DFT results

When MgAg2SnS4 in P-42m is calculated with SCAN, the cell volume V (8 atoms) is 188.7 Å³.